Calculated properties

Crystal & Space group & Method & Result \\
\hline
Rh2AgZn3 & Cmmm & HSE06 hybrid DFT & cell volume 168.9 Å³; number of atoms in the cell 12 \\
SrCeO3 (strontium cerate) & P3m1 & SevenNet-0 (machine-learned potential) & cell volume (5 atoms) 78.61 Å³ \\
Sr3AlGaAs4 & Cm & DFT (PBEsol) & cell volume (18 atoms) 464.0 Å³ \\
CdZn3SeS3 & Cm & r2SCAN meta-GGA & cell volume 346.6 Å³; number of atoms in the cell 16 \\